formula; space group; functional; result
Al7GaLa2; P4mm, #99; r²SCAN; "ε_2^inter(0.5 eV) 45; ε_2^inter(0.75 eV) 48; ε_2^inter(1 eV) 48; ε_2^inter(1.25 eV) 38; ε_2^inter(1.5 eV) 30; ε_2^inter(2 eV) 24"
Pt2AcSr; Amm2, #38; r²SCAN; "ε_2^inter(3 eV) 14; ε_2^inter(5 eV) 6.3"
Hf2Te3; P21/m, #11; r²SCAN+rVV10; "ε_2^inter(0.5 eV) 49; ε_2^inter(0.75 eV) 36; ε_2^inter(1 eV) 22; ε_2^inter(1.25 eV) 8.8; ε_2^inter(1.5 eV) 6.6; ε_2^inter(2 eV) 8.9"
ZnGa11; P6/mmm; r²SCAN; "ε_2^inter(0.5 eV) 273; ε_2^inter(0.75 eV) 132; ε_2^inter(1 eV) 100; ε_2^inter(1.25 eV) 50; ε_2^inter(1.5 eV) 31; ε_2^inter(2 eV) 13"
GaIrRhSc; Pmmm, #47; r²SCAN; "ε_2^inter(0.5 eV) 33; ε_2^inter(0.75 eV) 47; ε_2^inter(1 eV) 45; ε_2^inter(1.25 eV) 33; ε_2^inter(1.5 eV) 28; ε_2^inter(2 eV) 19"
Ni8SbP2; C2/m, #12; r²SCAN; "ε_2^inter(3 eV) 11; ε_2^inter(5 eV) 7.6"
Al7Cu2Zr3; R-3m, #166; r²SCAN; "ε_2^inter(3 eV) 18; ε_2^inter(5 eV) 12"
Pd4Mg4Y3; Immm, #71; r²SCAN; "ε_2^inter(3 eV) 6.8; ε_2^inter(5 eV) 4.8"
Ir2MgSc2; Immm, #71; r²SCAN; "ε_2^inter(3 eV) 16; ε_2^inter(5 eV) 8.3"
Pd2ZrSrSb2; P-3m1, #164; r²SCAN; "ε_2^inter(0.5 eV) 19; ε_2^inter(0.75 eV) 11; ε_2^inter(1 eV) 4.9; ε_2^inter(1.25 eV) 5.2; ε_2^inter(1.5 eV) 11; ε_2^inter(2 eV) 18"
Ir2RuLa5; Cm, #8; r²SCAN; "ε_2^inter(3 eV) 15; ε_2^inter(5 eV) 6.9"
GaPt3B; P21/m, #11; r²SCAN; "ε_2^inter(0.5 eV) 51; ε_2^inter(0.75 eV) 34; ε_2^inter(1 eV) 30; ε_2^inter(1.25 eV) 25; ε_2^inter(1.5 eV) 22; ε_2^inter(2 eV) 18"
ScAlB4; Pbam; r²SCAN; "ε_2^inter(3 eV) 12; ε_2^inter(5 eV) 9.5"
In4Ge; C2/m, #12; r²SCAN; "ε_2^inter(0.5 eV) 102; ε_2^inter(0.75 eV) 105; ε_2^inter(1 eV) 59; ε_2^inter(1.25 eV) 43; ε_2^inter(1.5 eV) 37; ε_2^inter(2 eV) 25"
SbTeSe3; P21/m, #11; r²SCAN+rVV10; "ε_2^inter(0.5 eV) 1.4; ε_2^inter(0.75 eV) 0.70; ε_2^inter(1 eV) 0.89; ε_2^inter(1.25 eV) 1.4; ε_2^inter(1.5 eV) 2.9; ε_2^inter(2 eV) 8.2"
Al2Pt2Mg; Pmmn, #59; r²SCAN; "ε_2^inter(3 eV) 6.0; ε_2^inter(5 eV) 6.0"